With PBEsol+DMFT, we obtain for orthorhombic TeV in Cmcm (-1% equibiaxial strain in (001)) a largest paramagnetic-state d-shell local moment at long times of 2.731 μB and a largest instantaneous d-electron local moment of 2.988 μB.
Calculations on Hf7Mo in P4/mmm with PBEsol+DMFT yield a largest paramagnetic-state d-shell local moment at long times of 0.186 μB, a largest instantaneous d-electron local moment of 1.732 μB and a mass enhancement factor of 1.021.
With PBEsol+DMFT, we obtain for B11 AuTi (+3.38% shear deformation between [110] and [001]) a largest paramagnetic-state d-shell local moment at long times of 0.129 μB, a largest instantaneous d-electron local moment of 1.657 μB and a mass enhancement factor of 1.151.
Calculations on monoclinic Bi2CaMn2 in P2_1/m with PBEsol+DMFT (remark: not the ground state) yield a largest paramagnetic-state d-shell local moment at long times of 3.511 μB and a largest instantaneous d-electron local moment of 3.659 μB.
Calculations on the (110) surface of K2NbCl2Br4 in C2/m (11.7 Å film) with PBEsol+DMFT yield a largest paramagnetic-state d-shell local moment at long times of 0.942 μB and a largest instantaneous d-electron local moment of 1.638 μB.
With PBEsol+DMFT, we obtain for monoclinic Co2Ni8PdPt in C2/m a largest paramagnetic-state d-shell local moment at long times of 1.440 μB, a largest instantaneous d-electron local moment of 1.817 μB and a mass enhancement factor of 2.759.
With PBEsol+DMFT, we obtain for orthorhombic NiPd2 in Immm a largest paramagnetic-state d-shell local moment at long times of 0.753 μB and a largest instantaneous d-electron local moment of 1.058 μB.
With PBEsol+DMFT, we obtain for tetragonal CoSi2WZr in I-4m2 (+1.5% equibiaxial strain in (110)) a largest paramagnetic-state d-shell local moment at long times of 0.664 μB, a largest instantaneous d-electron local moment of 1.537 μB and a mass enhancement factor of 1.566.
With PBEsol+DMFT, we obtain for cubic CoS in F-43m a largest paramagnetic-state d-shell local moment at long times of 0.413 μB, a largest instantaneous d-electron local moment of 1.558 μB and a mass enhancement factor of 1.577.
With PBEsol+DMFT, we obtain for Sc4TiCd5 in P4/mmm (+1% biaxial strain in the (110) plane, other dimensions held) a largest paramagnetic-state d-shell local moment at long times of 0.826 μB, a largest instantaneous d-electron local moment of 1.922 μB and a mass enhancement factor of 1.227.
Calculations on tetragonal GeO4Ti in I-4 (using the SiGeO4 cell parameters) with PBEsol+DMFT yield a largest paramagnetic-state d-shell local moment at long times of 0.000 μB and a largest instantaneous d-electron local moment of 1.210 μB.
Calculations on cubic CoPd2Sn in F-43m with PBEsol+DMFT yield a largest paramagnetic-state d-shell local moment at long times of 1.446 μB, a largest instantaneous d-electron local moment of 1.782 μB and a mass enhancement factor of 5.446.
Calculations on tetragonal As2Rh2Sr in I4/mmm with PBEsol+DMFT yield a largest paramagnetic-state d-shell local moment at long times of 0.089 μB, a largest instantaneous d-electron local moment of 1.208 μB and a mass enhancement factor of 1.087.